Calculated properties

Within r2SCAN+rVV10, Sn (100) on C54-type TiSi2 (111) is found to have a W_sep of 1.20 J/m2, an adhesion energy W_ad (capped at twice the metal's surface energy) of 1.19 J/m2, a contact angle of 0 ° and a metal–substrate distance of 1.97 Å.
the PdSi (101)/Cu3Al (001) interface was studied in r2SCAN+rVV10, where its W_sep equals 2.94 J/m2, its d_min (film–substrate) equals 2.27 Å and its work function of the film minus that of the substrate equals 0.0658 eV.
Within r2SCAN+rVV10, the HoAs (100)/WTe2 (001) interface is found to have a W_sep of 0.40 J/m2, a d_min (film–substrate) of 3.29 Å and a work function of the film minus that of the substrate of -0.63 eV.
RuAl (110) on LaScO3 (001) was studied in r2SCAN+rVV10 (remark: this method failed a lab check: a work of adhesion's change between two substrates), where its W_sep equals 1.63 J/m2, its adhesion energy W_ad (capped at twice the metal's surface energy) equals 1.63 J/m2 and its contact angle equals 113 °.
the In (101)/SrAg5 (0001) interface was studied in r2SCAN+rVV10, where its W_sep equals 1.62 J/m2, its d_min (film–substrate) equals 2.92 Å and its work function of the film minus that of the substrate equals -0.225 eV.
the NiSb (0001)/YOF (0001) interface was studied in r2SCAN+rVV10 (remark: this method failed a lab check: work of separation), where its W_sep equals 0.90 J/m2.
the hexagonal GaN (11-20)/AlGaN2 (100) [wurtzite (11-20)] interface, coincidence cell 3 was studied in r2SCAN+rVV10, where its W_sep equals 4.93 J/m2, its d_min (film–substrate) equals 1.88 Å and its interface dipole potential equals 0.331 eV.
Within r2SCAN+rVV10, I4/mcm TiSb2(101) on P63/mmc BN(0001) (remark: this method failed a lab check: work of separation) is found to have a W_sep of 0.32 J/m2.